First-principles data

Ni4MgO8 (space group No. 166) / harmonic phonons in HSE06 (as a correction to r²SCAN's, with PBEsol+U's Born charges) / S_vib (298 K, HSE06) 166 J/(mol K) / HSE06 harmonic constant-volume heat capacity C_V at 298 K 217 J/(mol K) / ω_upper/ω_lower of the lowest phonon gap (HSE06, 1 if none) 1 / ω_max(Γ) (HSE06, no LO-TO splitting) 686 cm⁻¹ / frequency of the most unstable phonon mode in HSE06 (negative, or 0 if all modes are stable) 0 cm⁻¹ / HSE06 frequency of the softest zone-centre optic mode (negative when imaginary) 184 cm⁻¹
V4AuAl3 (space group Immm) / r²SCAN / atomization energy per atom 4.35 eV per atom / density of states at the Fermi level 0.57 per eV per atom / bare Sommerfeld coefficient 10.72 mJ/(mol K²) / volumetric mass density 6.89 g/cm³ / heat of formation with spin-orbit effects included -0.253 eV per atom
NdPdSn (space group P-62m) / r²SCAN (remark: 4f levels left out) / energy above the convex hull 0.0 meV atom⁻¹ / density of states at the Fermi level 0.32 per eV per atom / bare Sommerfeld coefficient 2.25 mJ/(mol K²) / volumetric mass density 8.87 g/cm³ / heat of formation with spin-orbit effects included -0.962 eV per atom
Fe4HfSb (space group No. 216) / r²SCAN / energy above the convex hull 85 meV atom⁻¹ / atomization energy per atom 4.72 eV per atom / density of states at the Fermi level 0.21 per eV per atom / bare Sommerfeld coefficient 2.94 mJ/(mol K²) / volumetric mass density 9.97 g/cm³ / heat of formation with spin-orbit effects included -0.122 eV per atom
PtAg2F6 (space group No. 148) / r²SCAN+rVV10 / C_v(50 K) 63.9 J/(mol K) / C_v(100 K) 114.3 J/(mol K) / C_v(200 K) 167.4 J/(mol K) / C_v(298 K) 191.7 J/(mol K) / C_v(600 K) 214.2 J/(mol K) / C_v(1000 K) 220.5 J/(mol K)
Cr3WV (space group No. 63) / r²SCAN / energy above the convex hull 101 meV atom⁻¹ / atomization energy per atom 4.55 eV per atom / density of states at the Fermi level 0.39 per eV per atom / bare Sommerfeld coefficient 4.55 mJ/(mol K²) / volumetric mass density 9.87 g/cm³ / heat of formation with spin-orbit effects included 0.073 eV per atom
Nb2Ni (space group I4/mcm) / r²SCAN, quasi-harmonic to first order, at constant pressure, with the electrons' part, if any / r2SCAN-calculated heat capacity Cp at 300 K 73.2 J/(mol K)
Pd2SnSeS2 (space group No. 12) / PBEsol+DMFT / Sommerfeld coefficient γ 8.754 mJ/(mol K²)